First-principles data

compound & symmetry & system & method & G0W0 quasiparticle band gap including spin-orbit coupling (r2SCAN starting point) [eV] & energy separation between spin-up and spin-down conduction band minima from single-shot GW on r2SCAN with SOC [eV] & energy of the lowest unoccupied d level above the conduction band minimum (G0W0 on r2SCAN, with SOC) [eV] \\
\hline
MnGeO₄ & Pmma, #51 & start: r²SCAN & spin-polarised G₀W₀@r2SCAN (with r2SCAN+U's spin-orbit coupling added) & 1.68 & 0.40 & 0.00 \\